Within r2SCAN+D3, non-crystalline Te₀.₇₅Si₀.₁Ge₀.₀₈Ga₀.₀₇ (remark: a learned potential made the glass) is found to have an energy of formation per atom of -0.006 eV/atom.

non-crystalline silicon aluminum scandium oxynitride (Si₀.₆₁Al₀.₂₉Sc₀.₁O₁.₂₂₅N₀.₃₈₇) was studied in r2SCAN meta-GGA (remark: a learned potential made the glass), where its energy of formation per atom equals -2.522 eV/atom.

Within r2SCAN+D3, non-crystalline Se₀.₅₁Ge₀.₃Si₀.₁Sb₀.₀₉ (remark: a learned potential made the glass) is found to have an energy of formation per atom of -0.165 eV/atom.

Within r2SCAN+D3, non-crystalline Te₀.₈₄Si₀.₁₁Ga₀.₀₅ (remark: a learned potential made the glass) is found to have an energy of formation per atom of 0.033 eV/atom.

amorphous Si16Sb8Se76 was studied in r2SCAN+D3 (remark: a learned potential made the glass; the network and its density may be an artifact of the potential), where its energy of formation per atom equals -0.199 eV/atom.

Within r2SCAN meta-GGA, non-crystalline silicon aluminum oxynitride (Si₀.₈Al₀.₂O₁.₆₂₉N₀.₁₈₁) (remark: a learned potential made the glass) is found to have an energy of formation per atom of -2.707 eV/atom.

Within r2SCAN meta-GGA, non-crystalline silicon magnesium oxynitride (Si₀.₈₆Mg₀.₁₄O₁.₄₂₃N₀.₂₉₁) (remark: a learned potential made the glass) is found to have an energy of formation per atom of -2.521 eV/atom.

Within r2SCAN meta-GGA, amorphous Al42La40Si18 oxide (remark: a learned potential made the glass) is found to have an energy of formation per atom of -3.353 eV/atom.

non-crystalline silicon yttrium oxynitride (Si₀.₅₉Y₀.₄₁O₁.₂₄N₀.₃₇) was studied in r2SCAN meta-GGA (remark: a learned potential made the glass), where its energy of formation per atom equals -2.825 eV/atom.